Calculated properties

1. LaNiGe (space group P-6m2): DFT-r2SCAN hull distance 21 meV per atom, cohesive energy 4.90 eV per atom, density of states at the Fermi level 0.87 per eV per atom, unrenormalized Sommerfeld coefficient γ_0 6.12 mJ/(mol K²), crystallographic density D_x 7.03 g/cc
2. PdF₃ (space group R3̄c): PBEsol+DMFT coefficient of the T-linear term in the electronic heat capacity 13.320 mJ/(mol K²)
3. La₃Rh₂Ir₇ (space group R3̄m): DFT-r2SCAN hull distance 0.0 meV per atom, cohesive energy 6.65 eV per atom, density of states at the Fermi level 0.87 per eV per atom, unrenormalized Sommerfeld coefficient γ_0 24.5 mJ/(mol K²), crystallographic density D_x 14.82 g/cc, ΔE_f with SOC -0.613 eV per atom
4. ordered W₀.₄Mo₀.₆ (space group I4/mmm): DFT-r2SCAN hull distance 4 meV per atom, cohesive energy 6.57 eV per atom, density of states at the Fermi level 0.50 per eV per atom, unrenormalized Sommerfeld coefficient γ_0 1.17 mJ/(mol K²), crystallographic density D_x 13.83 g/cc, ΔE_f with SOC 0.005 eV per atom